Crystal; Space group; Functional; Electronic contribution to the dielectric constant; Frequency of the softest optical mode at the Brillouin-zone center [cm^-1]; ω_max(Γ) with LO–TO splitting [cm^-1]; Average frequency of the IR-active modes [cm^-1]
CuLi₂Sb; F4̄3m; r2SCAN meta-GGA; 14.65; 126; 362; 188